DFT results

Formula, Space group, Functional, Result
Sc3C2F, Immm, DFT-r2SCAN, elastic constant (C11) 296 GPa; elastic constant (C12) 66.0 GPa; elastic constant (C13) 49.0 GPa; elastic constant (C22) 313 GPa; elastic constant (C23) 59.2 GPa; elastic constant (C33) 259 GPa
monoclinic Ba8InGe2, C2/m, DFT-r2SCAN, elastic constant (C46) -2.0 GPa
monoclinic GaV3O9, C2/c, DFT-r2SCAN, elastic constant (C11) 75.4 GPa; elastic constant (C12) 33.8 GPa; elastic constant (C13) 14.6 GPa; elastic constant (C22) 101 GPa; elastic constant (C23) 31.9 GPa; elastic constant (C33) 72.1 GPa
orthorhombic Dy2Ni2In, Cmmm, DFT-r2SCAN, elastic constant (C44) 45.0 GPa; elastic constant (C55) 51.4 GPa; elastic constant (C66) 59.3 GPa
orthorhombic WCrP, Pnma, DFT-r2SCAN, elastic constant (C44) 165 GPa; elastic constant (C55) 86.4 GPa; elastic constant (C66) 154 GPa
LaAuGa2Al, Imm2, DFT-r2SCAN, elastic constant (C11) 141 GPa; elastic constant (C12) 49.6 GPa; elastic constant (C13) 71.7 GPa; elastic constant (C22) 150 GPa; elastic constant (C23) 71.8 GPa; elastic constant (C33) 146 GPa
C4H6Cl2N2OV, P-1, r2SCAN+rVV10, elastic constant (C44) 14.3 GPa; elastic constant (C55) 13.9 GPa; elastic constant (C66) 8.9 GPa; elastic constant (C14) -0.1 GPa; elastic constant (C15) -2.7 GPa; elastic constant (C16) -1.2 GPa
orthorhombic NbCoPd, Cmcm, DFT-r2SCAN, elastic constant (C11) 209 GPa; elastic constant (C12) 200 GPa; elastic constant (C13) 142 GPa; elastic constant (C22) 313 GPa; elastic constant (C23) 128 GPa; elastic constant (C33) 316 GPa
orthorhombic ZnNiPdO4, Imma, r2SCAN+U, elastic constant (C11) 238 GPa; elastic constant (C12) 115 GPa; elastic constant (C13) 142 GPa; elastic constant (C22) 318 GPa; elastic constant (C23) 146 GPa; elastic constant (C33) 232 GPa
orthorhombic Ti2GaSi3, Amm2, DFT-r2SCAN, elastic constant (C11) 295 GPa; elastic constant (C12) 112 GPa; elastic constant (C13) 51.9 GPa; elastic constant (C22) 257 GPa; elastic constant (C23) 63.6 GPa; elastic constant (C33) 218 GPa
Ca3Au2In, P4/mmm, DFT-r2SCAN, elastic constant (C11) 74.6 GPa; elastic constant (C12) 34.0 GPa; elastic constant (C13) 37.1 GPa; elastic constant (C33) 71.4 GPa; elastic constant (C44) 32.0 GPa; elastic constant (C66) 28.9 GPa
orthorhombic IrSe2, Pnma, DFT-r2SCAN, elastic constant (C44) 48.3 GPa; elastic constant (C55) 49.7 GPa; elastic constant (C66) 59.3 GPa
monoclinic MgGa2Al6, C2/m, DFT-r2SCAN, elastic constant (C46) 0.8 GPa
tetragonal AgCuAl2Te4, I-4, r2SCAN+rVV10, elastic constant (C16) 0.2 GPa
fluorite-type PtAl2, -, DFT-r2SCAN, elastic constant (C11) 192 GPa; elastic constant (C12) 118 GPa; elastic constant (C44) 49.9 GPa
orthorhombic SrYAl3O7, Cmm2, DFT-r2SCAN, elastic constant (C11) 257 GPa; elastic constant (C12) 68.7 GPa; elastic constant (C13) 76.1 GPa; elastic constant (C22) 208 GPa; elastic constant (C23) 60.1 GPa; elastic constant (C33) 204 GPa